Calculated properties

r²SCAN gives Ca1 O6 V2 [P-31m, No. 162] an E_hull of 88 meV per atom, a cohesive energy per atom of 5.89 eV/atom and a density of 3.75 g cm⁻³.
r²SCAN predicts that Be1 O6 P2 [P2₁/c, No. 14] has an E_hull of 0.0 meV per atom, a cohesive energy per atom of 5.57 eV/atom and a density of 2.65 g cm⁻³.
r²SCAN predicts that Mg1 O8 P2 Sn1 Sr1 [P-1, No. 2] has an E_hull of 46 meV per atom, a cohesive energy per atom of 5.42 eV/atom, a density of 3.67 g cm⁻³ and a formation energy with SOC of -2.626 eV/atom.
r2SCAN+rVV10 predicts that Cl8 Ge2 In1 K1 [P-1, No. 2] has an E_hull of 47 meV per atom, a cohesive energy per atom of 3.17 eV/atom and a density of 2.97 g cm⁻³.
r2SCAN+U predicts that Ba1 Cr1 K1 O4 [Pnma, No. 62] has an E_hull of 0.0 meV per atom and a density of 4.15 g cm⁻³.
r²SCAN predicts that O12 Os2 Sr6 Zn1 [C2/m, No. 12] has an E_hull of 0.0 meV per atom, a cohesive energy per atom of 5.39 eV/atom, a density of 6.58 g cm⁻³ and a formation energy with SOC of -2.415 eV/atom.
r2SCAN+rVV10 gives KGe2SbBr8 [P-1] an E_hull of 58 meV per atom, a cohesive energy per atom of 2.76 eV/atom, a density of 3.91 g cm⁻³ and a formation energy with SOC of -0.784 eV/atom.
r2SCAN+rVV10 predicts that Rb3Au3As2 [R-3m] has an E_hull of 0.0 meV per atom, a cohesive energy per atom of 3.05 eV/atom, a density of 7.09 g cm⁻³ and a formation energy with SOC of -0.538 eV/atom.
r²SCAN predicts that glaserite-type Rb₁.₅Na₀.₅RuO₄ has an E_hull of 1 meV per atom, a cohesive energy per atom of 4.23 eV/atom and a density of 4.03 g cm⁻³.
r2SCAN+U predicts that Na2FeTcF8 [Cmmm] has an E_hull of 38 meV per atom and a density of 3.58 g cm⁻³.
r2SCAN+rVV10 gives ordered Cs₀.₅K₁.₅Te [Pmc2₁, No. 26] an E_hull of 8 meV per atom, a cohesive energy per atom of 2.65 eV/atom, a density of 3.29 g cm⁻³ and a formation energy with SOC of -1.225 eV/atom.
r2SCAN+rVV10 gives C1 Cl2 F2 [Fdd2, No. 43] an E_hull of 29 meV per atom, a cohesive energy per atom of 3.57 eV/atom and a density of 2.14 g cm⁻³.
r²SCAN gives Cd1 Cu2 F8 [I422, No. 97] an E_hull of 85 meV per atom, a cohesive energy per atom of 3.25 eV/atom and a density of 4.62 g cm⁻³.
r2SCAN+rVV10 predicts that Hg1 I3 Pu1 [P-1, No. 2] has an E_hull of 109 meV per atom, a cohesive energy per atom of 2.78 eV/atom, a density of 5.85 g cm⁻³ and a formation energy with SOC of -0.975 eV/atom.
r2SCAN+U predicts that Co1 O6 Sn1 Te1 [P-31c, No. 163] has an E_hull of 63 meV per atom, a density of 6.35 g cm⁻³ and a formation energy with SOC of -1.421 eV/atom.
r2SCAN+rVV10 predicts that K2 Ni1 Se2 [Immm, No. 71] has an E_hull of 0.0 meV per atom, a cohesive energy per atom of 3.40 eV/atom and a density of 3.91 g cm⁻³.
r2SCAN+U predicts that ordered MnIn₀.₅Ga₀.₅O₃ [R3, No. 146] has an E_hull of 48 meV per atom and a density of 6.04 g cm⁻³.
r²SCAN gives K4RhO4 [C2/m] an E_hull of 0.0 meV per atom, a cohesive energy per atom of 3.58 eV/atom and a density of 3.20 g cm⁻³.
r²SCAN gives La3 O6 Y1 [Ia-3, No. 206] an E_hull of 23 meV per atom, a cohesive energy per atom of 7.00 eV/atom and a density of 5.70 g cm⁻³.
r²SCAN predicts that SiC [P3m1] has an E_hull of 0.0 meV per atom, a cohesive energy per atom of 6.44 eV/atom and a density of 3.22 g cm⁻³. Experiment gives SiC (hexagonal, P63mc) a density of 3.17 g/cm³ (single crystal). Experiment gives SiC (phase not stated) a cohesive energy of 1227.7 kJ/mol.
r2SCAN+U gives Ba1 F8 Mo2 [Immm, No. 71] an E_hull of 43 meV per atom and a density of 4.95 g cm⁻³.
r2SCAN+rVV10 predicts that C₁₇H₁₉IN₂O [P-1, No. 2] has an E_hull of 206 meV per atom, a cohesive energy per atom of 4.80 eV/atom, a density of 1.73 g cm⁻³ and a formation energy with SOC of -0.067 eV/atom.
r2SCAN+rVV10 predicts that C₁₂H₁₂CdCl₂N₂O₂ [P-1, No. 2] has an E_hull of 215 meV per atom, a cohesive energy per atom of 4.78 eV/atom and a density of 2.24 g cm⁻³.
r²SCAN gives Mg6Bi2AsN [Fm-3m] an E_hull of 65 meV per atom, a cohesive energy per atom of 2.79 eV/atom, a density of 5.27 g cm⁻³ and a formation energy with SOC of -0.526 eV/atom.
r2SCAN+rVV10 predicts that Er2 K3 Sc1 Se6 [C2/m, No. 12] (remark: 4f levels left out) has an E_hull of 4 meV per atom and a density of 4.95 g cm⁻³.
r2SCAN+U gives Cr1 Er1 O4 [I4₁/a, No. 88] (remark: 4f levels left out) an E_hull of 10 meV per atom, a density of 6.87 g cm⁻³ and a M_tot (excl. 4f) of 0.00 μB per formula unit.
r2SCAN+rVV10 predicts that KGdTe4 [P4/nbm] has an E_hull of 0.0 meV per atom, a cohesive energy per atom of 3.64 eV/atom, a density of 5.79 g cm⁻³ and a formation energy with SOC of -1.093 eV/atom.
r²SCAN gives Rb2LiAuH4 [Fddd] an E_hull of 45 meV per atom, a cohesive energy per atom of 2.27 eV/atom, a density of 4.06 g cm⁻³ and a formation energy with SOC of -0.299 eV/atom.
r2SCAN+rVV10 predicts that K8AuI3Br4 [R-3m] has an E_hull of 25 meV per atom, a cohesive energy per atom of 2.98 eV/atom, a density of 3.30 g cm⁻³ and a formation energy with SOC of -1.618 eV/atom.
r²SCAN predicts that Cu4 P10 Sn1 [R3m, No. 160] has an E_hull of 0.0 meV per atom, a cohesive energy per atom of 3.69 eV/atom, a density of 4.18 g cm⁻³ and a formation energy with SOC of -0.178 eV/atom.
r²SCAN predicts that Na2C2 [Immm] has an E_hull of 114 meV per atom, a cohesive energy per atom of 4.23 eV/atom and a density of 1.65 g cm⁻³. In the lab, Na2C2 (I41/acd) shows a density of 1.575 g/cm³ (288 K).
r2SCAN+rVV10 predicts that H2 P1 Se2 Tl1 [C2/m, No. 12] has an E_hull of 14 meV per atom, a cohesive energy per atom of 2.86 eV/atom, a density of 5.14 g cm⁻³ and a formation energy with SOC of -0.171 eV/atom.